First-principles data

We ran DFT (r2SCAN) on CdPt3O6 (#65) and found that its volume of the conventional unit cell is 234.8 Å³ and its number of formula units Z is 2.